Crystal; Symmetry; Theory; Calculated band-gap energy [eV]; lab value
NaBrCl2; R-3m; DD-r²SCANH with spin-orbit coupling; 4.52; -
BiLuTeS₂; No. 160; DFT-HSE06; 1.82; -
Al₂BeS₄; No. 62; r²SCANh; 2.69; -
zinc blende BeTe; -; HSEsol; 2.53; band gap 2.8 eV (zinc blende, 300 K, indirect, optical reflection)